DFT results

compound, space group, case, method, V/N [Å^3/atom]
NaTaN2, R-3m, -, r2SCAN meta-GGA, 11.9
AgTlMnTe2, "F222, no. 22", pressure: 0.5 GPa, r2SCAN meta-GGA, 28.7